DFT results

Compound; Symmetry; Functional; DOS(EF) [per eV per atom]
monoclinic CoNbS2; P21/c; r²SCAN; 0.20
tetragonal LaCoIn2Te; P4/mmm; r2SCAN+rVV10; 0.19
Y2Fe2O7; Fd-3m; r2SCAN+U; 0.17
rhombohedral CaMg2Cu9; R-3m; r²SCAN; 0.30
Mg2Rh5SnB2; P4/mbm; r²SCAN; 0.21
tetragonal BaAgZnBi2; I-4m2; r2SCAN+rVV10; 0.35
Sc6AsP5; C2/m; r²SCAN; 0.11
tetragonal V5W2Al; I4/mmm; r²SCAN; 0.68
LaNi4Pt; Cmmm; r²SCAN; 0.68
orthorhombic Mg5VRh6; Cmmm; r²SCAN; 0.47
hexagonal ScZrN; P-6m2; r²SCAN; 0.31
Mg2TiRh4Sn; P4/mmm; r²SCAN; 0.27
rhombohedral Ba3Mg2Ag7; R-3m; r²SCAN; 0.40
triclinic Co5Ni4Pt; P1; r²SCAN; 0.89
orthorhombic Y3Co2Ga3; Cmcm; r²SCAN; 0.53
La2Fe3Sn5; C2/m; r²SCAN; 0.43
orthorhombic Rh2GeSb; Pmc21; r²SCAN; 0.15
trigonal Ti3Fe8Pt; P3m1; r²SCAN; 0.74
CaScOsO6; P-31c; r²SCAN; 0.33
Ba2AgAu2; C2/m; r²SCAN; 0.50
orthorhombic Eu2Re2O7; Ima2; r²SCAN; 0.75
tetragonal Ti3MoMn4; P4/mmm; r²SCAN; 0.49
rhombohedral Sr2Mg3Ag; R-3m; r²SCAN; 0.68
Sr4BiAs2; I-42d; r2SCAN+rVV10; 0.81